At the r²SCAN with spin–orbit coupling level, monoclinic BaIr4S8 (C2/m) (remark: The undoped crystal's own electrons and holes change the coefficient by 10 μV/K or more up to 10¹⁹ per cm³ at 900 K, and the second set's often at heavier doping and lower temperature too. Those values hang on the gap, and on giving electrons and holes the same relaxation time. r2SCAN usually makes a gap too narrow. HSE06 gives these bands a gap of 1.61 eV) shows a Seebeck coefficient S of the undoped material at 600 K of -199 μV/K and a Seebeck coefficient S of the undoped material at 900 K of -79 μV/K.

According to r²SCAN with spin–orbit coupling, Sr2ZnN2 (I4/mmm) (remark: The undoped crystal's own electrons and holes change the coefficient by 10 μV/K or more up to 10¹⁸ per cm³ at 900 K, and the second set's often at heavier doping and lower temperature too. Those values hang on the gap, and on giving electrons and holes the same relaxation time. r2SCAN usually makes a gap too narrow. HSE06 gives these bands a gap of 1.64 eV) has a thermoelectric power of the undoped crystal parallel to the a axis at 600 K of 170 μV/K, a thermoelectric power of the undoped crystal parallel to the a axis at 900 K of 216 μV/K, a Seebeck coefficient Sc of the undoped material at 600 K of -1119 μV/K and a Seebeck coefficient Sc of the undoped material at 900 K of -854 μV/K.

According to HSE06 with spin–orbit coupling, tetragonal HfCuGe (I4/mmm) has a Seebeck coefficient S of the undoped material at 300 K of -2 μV/K, a Seebeck coefficient S of the undoped material at 600 K of -3 μV/K and a Seebeck coefficient S of the undoped material at 900 K of -3 μV/K.

According to HSE06 with spin–orbit coupling, ZnWN2 (P63/mmc) has a thermoelectric power of the undoped crystal parallel to the a axis at 600 K of -57 μV/K, a thermoelectric power of the undoped crystal parallel to the a axis at 900 K of -46 μV/K and a Seebeck coefficient Sc of the undoped material at 600 K of -334 μV/K.

At the HSE06 with spin–orbit coupling level, orthorhombic Mg6Sn2Si (Immm) shows a Seebeck coefficient Sc of the undoped material at 300 K of -239 μV/K, a Seebeck coefficient Sc of the undoped material at 600 K of -183 μV/K and a Seebeck coefficient Sc of the undoped material at 900 K of -151 μV/K.

According to r²SCAN with spin–orbit coupling, monoclinic Ba3Zn2As4 (C2/m) (remark: The undoped crystal's own electrons and holes change the coefficient by 10 μV/K or more up to 10²⁰ per cm³ at 300 K, up to 10²⁰ at 600 K and up to 10²⁰ at 900 K, and the second set's often at heavier doping and lower temperature too. Those values, of which some even have their sign reversed, hang on the overlap, and on giving electrons and holes the same relaxation time. r2SCAN can close a real gap. HSE06 gives these bands no gap) has a Seebeck coefficient S of the undoped material at 300 K of -9 μV/K, a Seebeck coefficient S of the undoped material at 600 K of -11 μV/K and a Seebeck coefficient S of the undoped material at 900 K of -16 μV/K.

At the r²SCAN with spin–orbit coupling level, CuSnSbSe3 (P21/m) (remark: The undoped crystal's own electrons and holes change the coefficient by 10 μV/K or more up to 10¹⁹ per cm³ at 600 K and up to 10²⁰ at 900 K, and the second set's often at heavier doping and lower temperature too. Those values, of which some even have their sign reversed, hang on the gap, and on giving electrons and holes the same relaxation time. r2SCAN usually makes a gap too narrow. HSE06 gives these bands a gap of 0.66 eV) shows an intrinsic Seebeck coefficient along the least conductive principal axis at 300 K of -173 μV/K, an intrinsic Seebeck coefficient along the least conductive principal axis at 600 K of -89 μV/K and an intrinsic Seebeck coefficient along the least conductive principal axis at 900 K of -42 μV/K.

At the HSE06 with spin–orbit coupling level, trigonal LaCuZnP2 (P3m1) shows a Seebeck coefficient S of the undoped material at 300 K of -71 μV/K, a Seebeck coefficient S of the undoped material at 600 K of -52 μV/K and a Seebeck coefficient S of the undoped material at 900 K of -30 μV/K.

At the r²SCAN with spin–orbit coupling level, tetragonal Ca4BiSbO (I4mm) (remark: The undoped crystal's own electrons and holes change the coefficient by 10 μV/K or more up to 10¹⁸ per cm³ at 900 K, and the second set's often at heavier doping and lower temperature too. Those values hang on the gap, and on giving electrons and holes the same relaxation time. r2SCAN usually makes a gap too narrow. HSE06 gives these bands a gap of 1.09 eV) shows a Seebeck coefficient S of the undoped material at 600 K of -86 μV/K and a Seebeck coefficient S of the undoped material at 900 K of -54 μV/K.

At the r²SCAN with spin–orbit coupling level, orthorhombic CuPtAsS2 (Cmc21) (remark: The undoped crystal's own electrons and holes change the coefficient by 10 μV/K or more up to 10²⁰ per cm³ at 300 K, up to 10²⁰ at 600 K and up to 10²¹ at 900 K, and the second set's often at heavier doping and lower temperature too. Those values, of which some even have their sign reversed, hang on the overlap, and on giving electrons and holes the same relaxation time. r2SCAN can close a real gap. HSE06 gives these bands a gap of 0.43 eV) shows a thermoelectric power of the undoped crystal parallel to the a axis at 300 K of 5 μV/K, a thermoelectric power of the undoped crystal parallel to the a axis at 600 K of -8 μV/K, a thermoelectric power of the undoped crystal parallel to the a axis at 900 K of -24 μV/K, a Seebeck coefficient Sb of the undoped material at 300 K of -58 μV/K, a Seebeck coefficient Sb of the undoped material at 600 K of -81 μV/K and a Seebeck coefficient Sb of the undoped material at 900 K of -71 μV/K.

According to r²SCAN with spin–orbit coupling, orthorhombic HfNiSi (Pnma) (remark: The undoped crystal's own electrons and holes change the coefficient by 10 μV/K or more up to 10²⁰ per cm³ at 300 K, up to 10²¹ at 600 K and up to 10²¹ at 900 K, and the second set's often at heavier doping and lower temperature too. Those values, of which some even have their sign reversed, hang on the overlap, and on giving electrons and holes the same relaxation time. HSE06 gives these bands no gap) has a Seebeck coefficient Sc of the undoped material at 300 K of -92 μV/K, a Seebeck coefficient Sc of the undoped material at 600 K of -115 μV/K and a Seebeck coefficient Sc of the undoped material at 900 K of -116 μV/K.

According to r²SCAN with spin–orbit coupling, CdGaPS (R3m) has a Seebeck coefficient S of the undoped material at 900 K of -546 μV/K.

According to HSE06 with spin–orbit coupling, MgHg2Cd2Te5 (I-4m2) has a Seebeck coefficient S of the undoped material at 600 K of -499 μV/K and a Seebeck coefficient S of the undoped material at 900 K of -332 μV/K.

According to r²SCAN with spin–orbit coupling, tetragonal Cd3BeTe4 (I-42m) has a Seebeck coefficient S of the undoped material at 900 K of -499 μV/K.

According to HSE06 with spin–orbit coupling, rhombohedral Bi2TeSe2 (R3m) has a thermoelectric power of the undoped crystal parallel to the a axis at 300 K of -39 μV/K and a Seebeck coefficient Sc of the undoped material at 900 K of 147 μV/K.

According to HSE06 with spin–orbit coupling, TaPtS5 (Cmcm) has a Seebeck coefficient Sc of the undoped material at 300 K of 9 μV/K, a Seebeck coefficient Sc of the undoped material at 600 K of 16 μV/K and a Seebeck coefficient Sc of the undoped material at 900 K of 16 μV/K.

According to r²SCAN with spin–orbit coupling, monoclinic KBiP2S6 (P21) has a Seebeck coefficient S of the undoped material at 900 K of -179 μV/K.

According to r²SCAN with spin–orbit coupling, tetragonal WO3 (P4/ncc) (remark: The undoped crystal's own electrons and holes change the coefficient by 10 μV/K or more up to 10¹⁸ per cm³ at 900 K, and the second set's often at heavier doping and lower temperature too. Those values hang on the gap, and on giving electrons and holes the same relaxation time. r2SCAN usually makes a gap too narrow. HSE06 gives these bands a gap of 2.33 eV) has a Seebeck coefficient S of the undoped material at 900 K of -643 μV/K.

At the r²SCAN with spin–orbit coupling level, chalcostibite CuSbS2 (Pnma) (remark: The undoped crystal's own electrons and holes change the coefficient by 10 μV/K or more up to 10¹⁹ per cm³ at 900 K, and the second set's often at heavier doping and lower temperature too. Those values, of which some even have their sign reversed, hang on the gap, and on giving electrons and holes the same relaxation time. r2SCAN usually makes a gap too narrow) shows a Seebeck coefficient S of the undoped material at 600 K of -550 μV/K and a Seebeck coefficient S of the undoped material at 900 K of -361 μV/K.

According to r²SCAN with spin–orbit coupling, Cu3PSe3S (Cm) (remark: The undoped crystal's own electrons and holes change the coefficient by 10 μV/K or more up to 10¹⁹ per cm³ at 600 K and up to 10²⁰ at 900 K, and the second set's often at heavier doping and lower temperature too. Those values, of which some even have their sign reversed, hang on the gap, and on giving electrons and holes the same relaxation time. r2SCAN usually makes a gap too narrow. HSE06 gives these bands a gap of 1.10 eV) has a Seebeck coefficient α (undoped, direction of maximum σ, T = 300 K) of 345 μV/K, a Seebeck coefficient α (undoped, direction of maximum σ, T = 600 K) of 149 μV/K, a Seebeck coefficient α (undoped, direction of maximum σ, T = 900 K) of -136 μV/K, an undoped Seebeck coefficient along the second-best conducting direction at 300 K of -518 μV/K, an undoped Seebeck coefficient along the second-best conducting direction at 600 K of -218 μV/K and an undoped Seebeck coefficient along the second-best conducting direction at 900 K of 71 μV/K.

At the r²SCAN with spin–orbit coupling level, LaOSe (Cmce) (remark: The undoped crystal's own electrons and holes change the coefficient by 10 μV/K or more up to 10¹⁹ per cm³ at 900 K, and the second set's often at heavier doping and lower temperature too. Those values hang on the gap, and on giving electrons and holes the same relaxation time. r2SCAN usually makes a gap too narrow. HSE06 gives these bands a gap of 1.38 eV) shows a thermoelectric power of the undoped crystal parallel to the a axis at 600 K of -365 μV/K, a thermoelectric power of the undoped crystal parallel to the a axis at 900 K of -219 μV/K, a Seebeck coefficient Sb of the undoped material at 600 K of -122 μV/K, a Seebeck coefficient Sb of the undoped material at 900 K of -99 μV/K, a Seebeck coefficient Sc of the undoped material at 600 K of -140 μV/K and a Seebeck coefficient Sc of the undoped material at 900 K of -113 μV/K.

At the HSE06 with spin–orbit coupling level, orthorhombic NbNiTe5 (Cmcm) shows a thermoelectric power of the undoped crystal parallel to the a axis at 300 K of 4 μV/K, a thermoelectric power of the undoped crystal parallel to the a axis at 600 K of 6 μV/K, a thermoelectric power of the undoped crystal parallel to the a axis at 900 K of 9 μV/K, a Seebeck coefficient Sb of the undoped material at 300 K of 17 μV/K, a Seebeck coefficient Sb of the undoped material at 600 K of 25 μV/K and a Seebeck coefficient Sb of the undoped material at 900 K of 31 μV/K.

At the r²SCAN with spin–orbit coupling level, Ge2SeS (R3m) (remark: The undoped crystal's own electrons and holes change the coefficient by 10 μV/K or more up to 10¹⁹ per cm³ at 600 K and up to 10²⁰ at 900 K, and the second set's often at heavier doping and lower temperature too. Those values, of which some even have their sign reversed, hang on the gap, and on giving electrons and holes the same relaxation time. r2SCAN usually makes a gap too narrow. HSE06 gives these bands a gap of 0.64 eV) shows a Seebeck coefficient S of the undoped material at 600 K of -92 μV/K and a Seebeck coefficient S of the undoped material at 900 K of -76 μV/K.

According to HSE06 with spin–orbit coupling, tetragonal Ag2MgSnTe4 (I-4) has a thermoelectric power of the undoped crystal parallel to the a axis at 600 K of -376 μV/K, a thermoelectric power of the undoped crystal parallel to the a axis at 900 K of -209 μV/K, a Seebeck coefficient Sc of the undoped material at 600 K of -274 μV/K and a Seebeck coefficient Sc of the undoped material at 900 K of -68 μV/K.